r2SCAN run on Sr2Zn2As3 (C2/m, no. 12) finished: ΔH_f = -0.96 eV/atom
rMS-RPBEl run on Ta2WCo5 (Pmmm, no. 47) finished: density of states within about 0.2 eV of the Fermi energy = 0.870 states/eV per atom
r2SCAN run on Fe (Cmcm) finished: ΔH_f = 0.12 eV/atom
r2SCAN with HSE06 band edges run on ordered GaAs0.25P0.75 (P-43m, no. 215), Mn on the Ga site, optimal growth conditions for forming the defect finished: formation energy in the +2 charge state with the Fermi level at the valence band maximum = 1.74 eV, formation energy in the -1 charge state with the Fermi level at the valence band maximum = 1.50 eV, formation energy in the -2 charge state with the Fermi level at the valence band maximum = 4.05 eV
r2SCAN+rVV10 run on amorphous In52Ga36Sn12 oxide (remark: a learned potential made the glass) finished: density ρ = 6.291 g/cc, Young's modulus = 113.415 GPa, mean coordination of the cations = 5.254, bond length averaged over all bonds = 2.057 Å, per-atom formation energy = -1.861 eV/atom
r2SCAN+rVV10 run on P-6m2 WC(11-20) on Pmn21 Ag3PS4(010) finished: shortest nearest-neighbor distance across the interface = 1.82 Å, dipole potential step across the interface = -0.857 eV
r2SCAN run on CaY5Se6 (131) surface (C2/m, no. 12), CaY5Se6-terminated, with CaY5Se6 beneath finished: isotropic surface stress f (tensile positive) = 1.8 N/m
r2SCAN run on Ti2Ni3Zn (P-3m1, no. 164) finished: logarithmic volume derivative of the magnetic moment = 20.8, bulk modulus of elasticity = 172 GPa
r2SCAN run on Rb2Cu2CrS4 (P42/mcm, no. 132) finished: magnetic ordering (Curie) temperature = 9.4 K, magnetic transition temperature from mean-field theory (MFT) = 13 K, Weiss constant θ = 13 K, total magnon bandwidth W_mag = 6.0 meV, spin-wave stiffness = 20 meV Å², exchange stiffness parameter = 0.08 pJ/m
r2SCAN run on In3Ga8 (Immm, no. 71) finished: interband contribution to ε_2 at 0.5 eV = 122, interband contribution to ε_2 at 0.75 eV = 90, interband contribution to ε_2 at 1 eV = 65, interband contribution to ε_2 at 1.25 eV = 52, interband contribution to ε_2 at 1.5 eV = 44, interband contribution to ε_2 at 2 eV = 37
r2SCAN+rVV10 run on BeZnPo2 (103) surface (I-42d, no. 122) finished: surface energy = 0.56 J/m^2
r2SCAN+rVV10 run on HgH4TeO6 (Pna21) finished: Bader volume averaged over Hg sites = 21.8 Å³, Bader volume averaged over H sites = 1.5 Å³, Bader volume averaged over Te sites = 8.5 Å³, Bader volume averaged over O sites = 15.1 Å³
r2SCAN+rVV10 run on Ba3GdScS6 (R-3c, no. 167) finished: electric field gradient (EFG) V_zz at barium nuclei = 5.55 ×10²¹ V/m², electric field gradient asymmetry η at the barium nucleus = 0.06, magnitude of the Ba quadrupole coupling constant = 31.7 MHz, highest nuclear quadrupole resonance frequency of barium = 15.9 MHz, electric field gradient (EFG) V_zz at gadolinium nuclei = -19.1 ×10²¹ V/m², electric field gradient asymmetry η at the gadolinium nucleus = 0.00
r2SCAN run on Au2GaSn (Pmmn) finished: width of the hyperbolic region = 0.00 eV, mean ε2 over 800–2500 nm (interband only, no Drude term) = 53
r2SCAN+rVV10 run on hexagonal Ta5N6(10-10) on a tetragonal CaMoO4(001) substrate (remark: this method failed a lab check: work of separation) finished: ideal work of separation = 2.64 J/m^2
r2SCAN+rVV10 run on MgHPO3·6H2O (R3, no. 146) finished: average Bader charge of Mg = 1.78 e, average Bader charge of H = 0.55 e, average Bader charge of P = 3.65 e, average Bader charge of O = -1.40 e
r2SCAN run on double perovskite Sr2LuRuO6 (remark: without LO-TO splitting) finished: maximum zone-center phonon frequency (no LO-TO splitting) = 765 cm⁻¹
r2SCAN+rVV10 run on CsSc4SiTe4 (R-3m) finished: calculated energy gap = 0.00 eV
r2SCAN+rVV10 run on Tl2AgU2Se6 (C2/m, no. 12) finished: electron occupation of the 6s subshell per thallium atom = 1.9, DOS-weighted average of E − E_F over occupied Tl 6s states = -4.82 eV, electron occupation of the 6p subshell per thallium atom = 0.9, electron occupation of the 4d subshell per silver atom = 9.9, DOS-weighted average of E − E_F over occupied Ag 4d states = -3.62 eV, electron occupation of the 6d subshell per uranium atom = 2.5
r2SCAN shifted to the HSE06 gap run on RbAmO3 (Pm-3m, no. 221) finished: linear absorption coefficient (direct transitions, 589 nm) = 0.00 per μm, ideal solar cell efficiency for a 0.5 μm thick absorber with direct absorption only = 11.6 %
N12 run on CsPdBr3 (C2/c, no. 15) (remark: doubtful) finished: hole eff. mass (directional harmonic avg.) = 3.595 mₑ
PBEsol run on Th3P4-type La3Se4 finished: total magnetic moment per atom = 0.00 μB/atom
r2SCAN run on GeO (P212121, no. 19) finished: largest ω_LO among the polar modes = 662 cm⁻¹
r2SCAN run on CaMn2B6 (Immm) finished: total magnetic moment per atom = 0.00 μB/atom